First-principles data

Task: estimate the DFT (r2SCAN) result for IrPdSi<sub>2</sub> (Pmm2, orthorhombic).
Answer: volume of the conventional unit cell (Z = 1) 55.51 Å³ and volume per atom 13.88 Å³

Task: estimate the DFT (r2SCAN) result for HfNb<sub>6</sub>Mo<sub>2</sub> (C2/m, monoclinic).
Answer: unit-cell volume 320.8 Å³, number of atoms in the cell 18 and volume per atom 17.82 Å³